First-principles data

Y2IrPd3Ge4 (P-4m2, tetragonal) was studied in DFT-r2SCAN, where its ε′(633 nm) equals -6.6 and its imaginary part of the dielectric constant at a wavelength of 633 nm equals 14. V4Cr3Co (Pmmm, orthorhombic) was studied in DFT-r2SCAN, where its ε′(633 nm) equals 11 and its imaginary part of the dielectric constant at a wavelength of 633 nm equals 27. Within DFT-r2SCAN, Li3Tl (Fm-3m, cubic) is found to have an ε′(633 nm) of -9.7 and an imaginary part of the dielectric constant at a wavelength of 633 nm of 2.3. Mg5Pt4Ge (P4/mmm) was studied in DFT-r2SCAN, where its ε′(633 nm) equals -19 and its imaginary part of the dielectric constant at a wavelength of 633 nm equals 15.